DFT results

Task: estimate the r2SCAN, static, by perturbation theory result for Bi4Ti3O12 (R3).
Answer: powder-averaged static SHG coefficient 7.50 pm/V and maximum co-polarised NLO coefficient d in the static limit 11.54 pm/V

Q: What does r2SCAN, static, by perturbation theory give for BGO (Bi4Ge3O12)?
A: The powder-averaged static SHG coefficient is 1.58 pm/V and the maximum co-polarised NLO coefficient d in the static limit is 2.16 pm/V.

Q: What does r2SCAN, static, by perturbation theory give for TlSnIF2 (Cm)?
A: The powder-averaged static SHG coefficient is 6.79 pm/V and the maximum co-polarised NLO coefficient d in the static limit is 11.67 pm/V.